First-principles data

Q: What does DFT-r2SCAN give for NaLi3GeO4 (space group I41/a)?
A: The highest phonon frequency is 830 cm-1, the highest longitudinal phonon frequency at gamma is 830 cm-1, the mean phonon frequency is 386 cm-1, the Debye temperature of the mean phonon frequency is 741 K, the widest phonon gap is 112 cm-1 and the zero point energy is 71.9 meV/atom.

Q: What does DFT-r2SCAN give for Bi2O2(SO4) (space group C2/c)?
A: The highest phonon frequency is 1179 cm-1, the highest longitudinal phonon frequency at gamma is 1178 cm-1, the mean phonon frequency is 391 cm-1, the Debye temperature of the mean phonon frequency is 751 K, the widest phonon gap is 345 cm-1 and the zero point energy is 72.8 meV/atom.

Task: estimate the r²SCAN+rVV10 result for K6Na3AlSb4 (space group P63/mmc).
Answer: highest phonon frequency 335 cm-1, mean phonon frequency 114 cm-1, Debye temperature of the mean phonon frequency 218 K, widest phonon gap 127 cm-1, zero point energy 21.2 meV/atom and isochoric specific heat at 298 K 0.414 J/(g K)

Q: What does DFT-r2SCAN give for La2YScS6 (space group P21/c)?
A: The highest phonon frequency is 372 cm-1, the highest longitudinal phonon frequency at gamma is 372 cm-1, the mean phonon frequency is 187 cm-1, the Debye temperature of the mean phonon frequency is 359 K, the widest phonon gap is 20 cm-1 and the zero point energy is 34.8 meV/atom.

Q: What does r²SCAN+rVV10 give for AgF2 (space group Pbcn)?
A: The highest phonon frequency is 498 cm-1, the highest longitudinal phonon frequency at gamma is 498 cm-1, the mean phonon frequency is 221 cm-1, the Debye temperature of the mean phonon frequency is 423 K, the widest phonon gap is 12 cm-1 and the zero point energy is 41.0 meV/atom.

Q: What does DFT-r2SCAN give for LiInP2O7 (lithium indium pyrophosphate) (space group P21)?
A: The highest phonon frequency is 1247 cm-1, the highest longitudinal phonon frequency at gamma is 1247 cm-1, the mean phonon frequency is 498 cm-1, the Debye temperature of the mean phonon frequency is 955 K, the widest phonon gap is 168 cm-1 and the zero point energy is 92.6 meV/atom.

Task: estimate the DFT-r2SCAN result for MnFe6Ge6 (space group P6/mmm).
Answer: highest phonon frequency 333 cm-1, mean phonon frequency 184 cm-1, Debye temperature of the mean phonon frequency 354 K, widest phonon gap 0 cm-1, zero point energy 34.3 meV/atom and isochoric specific heat at 298 K 0.365 J/(g K)

Q: What does DFT-r2SCAN give for ErV2Al20 (space group Fd-3m)?
A: The highest phonon frequency is 442 cm-1, the mean phonon frequency is 241 cm-1, the Debye temperature of the mean phonon frequency is 463 K, the widest phonon gap is 14 cm-1, the zero point energy is 44.8 meV/atom and the isochoric specific heat at 298 K is 0.627 J/(g K).

Q: What does DFT-r2SCAN give for MgMnIn4S8 (space group R3m) (remark: may be too low, without LO-TO splitting)?
A: The highest phonon frequency is 387 cm-1.

Q: What does r²SCAN+rVV10 give for TlAlBr4 (space group P2/c)?
A: The highest phonon frequency is 425 cm-1 and the highest longitudinal phonon frequency at gamma is 425 cm-1.

Task: estimate the r²SCAN+rVV10 result for As2Se2S (space group C2/m).
Answer: highest phonon frequency 350 cm-1, highest longitudinal phonon frequency at gamma 350 cm-1, mean phonon frequency 153 cm-1, Debye temperature of the mean phonon frequency 294 K, widest phonon gap 25 cm-1 and zero point energy 28.5 meV/atom

Q: What does r²SCAN+rVV10 give for SCl2 (sulfur(II) chloride) (space group P212121)?
A: The highest phonon frequency is 514 cm-1, the highest longitudinal phonon frequency at gamma is 514 cm-1, the mean phonon frequency is 189 cm-1, the Debye temperature of the mean phonon frequency is 362 K, the widest phonon gap is 202 cm-1 and the zero point energy is 35.1 meV/atom.